DFT results

1. FeSi-type PtAl: PET-OMat-S (machine-learned potential) conventional cell volume (Z = 4) 118.6 Å³, volume per atom 14.83 Å³
2. tetragonal VGaAl2 (I4/mmm, tetragonal): r2SCAN+rVV10 conventional cell volume 114.6 Å³, number of formula units Z 2
3. rhombohedral La2PAs (R-3m, rhombohedral): LDA cell volume (hexagonal axes) 324.4 Å³, number of formula units Z 3
4. orthorhombic SrYAgSSe2 (Cmcm, orthorhombic): r2SCAN unit cell volume (Z = 4) 591.1 Å³, volume per atom 24.63 Å³
5. trigonal Ga2Al4AsSb5 (P3m1, trigonal): GAM volume of the conventional unit cell 358.5 Å³, number of atoms in the cell 12, volume per atom 29.88 Å³
6. alpha-cristobalite germanium dioxide: PBEsol (remark: doubtful) unit-cell volume 178.3 Å³, number of formula units Z 4
7. Y2C electride (R-3m): PBEsol volume of the conventional unit cell (hexagonal axes, Z = 3) 200.7 Å³
8. tetragonal Ba2InO4 (I4/mmm, tetragonal): r2SCAN+D4 unit-cell volume (Z = 2) 235.0 Å³
9. Cu4Si (Imma): r2SCAN conventional cell volume (Z = 4) 234.2 Å³
10. orthorhombic Sc3Pt2Al (Immm, orthorhombic): LDA volume of the unit cell 216.3 Å³, number of formula units Z 2
11. tetragonal Y2BiTe (P4/mmm, tetragonal): r2SCAN volume of the conventional unit cell (4 atoms) 121.7 Å³
12. tetragonal CaMg2Au3 (P4/mmm, tetragonal): r2SCAN unit cell volume 116.8 Å³, number of formula units Z 1
13. orthorhombic ytterbium oxybromide (Pmmn, orthorhombic): r2SCAN+D4 cell volume 137.7 Å³, number of atoms in the cell 6, volume per atom 22.95 Å³
14. rhombohedral Ge2O3Cl2 (R-3, rhombohedral): r2SCAN+D4 volume of the conventional unit cell (hexagonal axes) 1649 Å³, number of atoms in the cell 84
15. monoclinic ordered Hf0.5Ti0.5O2 (P21, monoclinic): CHGNet 0.3.0 (machine-learned potential) (remark: doubtful: it relaxed to a cell whose proportions differ from the given one's by over 8%) unit-cell volume 137.8 Å³, number of atoms in the cell 12
16. CuAu-I ordered In0.5Ga0.5As: PBEsol volume of the unit cell 103.1 Å³, number of atoms in the cell 4
17. ThZr2Fe9 (R-3m): r2SCAN conventional cell volume (hexagonal axes, 36 atoms) 540.4 Å³
18. trigonal Hf9GeTe17 (P3m1, trigonal): r2SCAN unit cell volume 853.5 Å³, number of atoms in the cell 27
19. orthorhombic LaInS2 (Amm2, orthorhombic): PET-OMAD-S (machine-learned potential) cell volume (Z = 2) 185.1 Å³, volume per atom 23.13 Å³
20. orthorhombic Hf3SnO8 (Amm2, orthorhombic): PET-OMat-S (machine-learned potential) conventional cell volume 275.3 Å³, number of formula units Z 2, volume per atom 11.47 Å³
21. titanium dioxide(B) (C2/m, monoclinic): PET-OMat-S (machine-learned potential) unit cell volume 293.5 Å³, number of formula units Z 8
22. monoclinic Ga8Al3 (C2/m, monoclinic): r2SCAN cell volume 376.6 Å³, number of atoms in the cell 22
23. VOF2 (Cc): r2SCAN+U unit-cell volume 201.1 Å³, number of atoms in the cell 16, volume per atom 12.57 Å³
24. tetragonal silver aluminum selenide (P42/m, tetragonal): r2SCAN cell volume (Z = 2) 240.1 Å³